Calculated properties

HSE06 run on TiZn5 (P2/m) finished: volume of the conventional unit cell = 89.86 Å³, number of formula units Z = 1, volume per atom = 14.98 Å³
MACE-MPA-0 (machine-learned potential) run on MgHf2Ni4Al (P-3m1) finished: volume of the conventional unit cell (Z = 1) = 119.3 Å³
MACE-MPA-0 (machine-learned potential) run on Ti3NbFe2 (P4/mmm) finished: unit cell volume = 87.17 Å³, number of formula units Z = 1
r²SCAN run on MgTiRh (P4/nmm) finished: conventional cell volume (6 atoms) = 97.44 Å³
GGA-PBEsol run on Co2AlSi2 (P-3m1) finished: cell volume (5 atoms) = 60.19 Å³
r²SCAN run on TlY3O6 (R-3) finished: cell volume (hexagonal axes) = 898.8 Å³, number of atoms in the cell = 60
r²SCAN run on TlHgF3 (Pm-3m) finished: cell volume = 92.75 Å³, number of formula units Z = 1, volume per atom = 18.55 Å³
PBE+D3(BJ) run on As2S3 (C2/m) finished: conventional cell volume = 409.7 Å³, number of formula units Z = 4
r²SCAN+U run on BaEr2NiO5 (Immm) finished: volume of the conventional unit cell = 240.5 Å³, number of formula units Z = 2
r²SCAN run on Mg4Ag3Sn (R-3m) finished: unit cell volume (hexagonal axes, Z = 3) = 461.3 Å³, volume per atom = 19.22 Å³
vdW-DF3-opt1 run on LaCuAuSn2 (I-4m2) finished: unit cell volume = 228.4 Å³, number of atoms in the cell = 10
GGA-PBEsol run on Au2Zn2Sn (I4/mmm) finished: unit cell volume = 182.3 Å³, number of atoms in the cell = 10, volume per atom = 18.23 Å³
GGA-PBE run on Al2Ga2AsPSb2 (Pm) finished: unit cell volume = 208.5 Å³, number of atoms in the cell = 8
WC run on CrCd3 (Pm-3m) (remark: not the ground state) finished: unit-cell volume (Z = 1) = 75.88 Å³
HSE06 run on B3 AlP finished: unit cell volume = 164.5 Å³, number of atoms in the cell = 8, volume per atom = 20.56 Å³
rVV10 run on C10H7P3 (P-1) finished: conventional cell volume (Z = 2) = 490.8 Å³
r²SCAN run on Ta6W5Sb2 (P4/mmm) finished: volume of the conventional unit cell (13 atoms) = 246.1 Å³, volume per atom = 18.93 Å³
PET-OMat-S+D3(BJ) (machine-learned potential) run on Ga2Al2TeSeS2 (Pm) finished: unit cell volume (8 atoms) = 193.2 Å³, volume per atom = 24.15 Å³
r²SCAN+U+rVV10 run on Co3O2(TeO3) (P-1) finished: cell volume = 842.4 Å³, number of atoms in the cell = 72
r²SCAN+rVV10 run on KCu2S2 (I4/mmm) finished: unit cell volume = 186.8 Å³, number of atoms in the cell = 10, volume per atom = 18.68 Å³
LDA run on CdGa2SnO6 (P-6m2) finished: cell volume (10 atoms) = 123.0 Å³
r²SCAN+rVV10 run on IrSbS (Pca21) finished: unit cell volume (Z = 4) = 221.9 Å³, volume per atom = 18.49 Å³
r²SCAN run on Al2SbP (I-42d) finished: unit-cell volume = 393.0 Å³, number of formula units Z = 4
GGA-PBEsol run on K2TiCl2I4 (C2/m) finished: unit cell volume = 609.7 Å³, number of atoms in the cell = 18
r²SCAN run on Mo2Cr4Ge3C3 (C2/c) finished: cell volume (48 atoms) = 595.7 Å³
r²SCAN+SOC run on Ti5MoN6 (P-3m1) finished: conventional cell volume (12 atoms) = 114.8 Å³, volume per atom = 9.565 Å³
r²SCAN run on Rb2Au6SnSi (R3m) finished: unit cell volume (hexagonal axes) = 769.9 Å³, number of formula units Z = 3
GGA-PBEsol run on MgTiN2 (I41/amd) finished: volume of the unit cell (16 atoms) = 153.3 Å³
r²SCAN run on PdTi4Te8 (P-3m1) finished: cell volume (13 atoms) = 348.1 Å³
HSE06 run on CaAuGaAl2 (I4mm) finished: unit-cell volume (10 atoms) = 198.9 Å³
GGA-PBEsol run on Ga2AlP3 (P3m1) finished: conventional cell volume = 242.5 Å³, number of atoms in the cell = 12
r²SCAN+rVV10 run on Mn2TlAsTe (P4/mmm) finished: volume of the unit cell (10 atoms) = 253.5 Å³